DFT results

[r²SCAN] In3NbTi4 [I4/mmm, No. 139]: unit cell volume = 295.0 Å³, number of atoms in the cell = 16
[r2SCAN+D4] Rb3TeF [Pm-3m, No. 221]: unit cell volume (Z = 1) = 167.1 Å³, volume per atom = 33.42 Å³
[PBE+D3] NaCl-type GaAs: unit cell volume (8 atoms) = 153.1 Å³
[r2SCAN+rVV10] Ni2Ir2ZrHf [Pm, No. 6]: unit cell volume (6 atoms) = 93.43 Å³
[r²SCAN] RbGeI3 [R3c]: unit cell volume (hexagonal axes) = 1331 Å³, number of atoms in the cell = 30
[HSE12s+SOC] Ta3Mo5 [P4/mmm]: unit cell volume (8 atoms) = 129.8 Å³, volume per atom = 16.22 Å³
[PBE] CrPSe2S [Fdd2]: unit cell volume = 1808 Å³, number of formula units Z = 16
[rVV10] Ta2Si4C5 [R-3m, No. 166]: unit cell volume (hexagonal axes) = 381.3 Å³, number of formula units Z = 3